DFT results

monoclinic MnScTiO4 (space group No. 15) / r2SCAN+U+rVV10 / total spin moment: 0.00 μB per formula unit
orthorhombic Fe8SbAs2P (space group No. 44) / rev-vdW-DF2 (remark: another spin order may be lower) / total spin moment: 12.53 μB per formula unit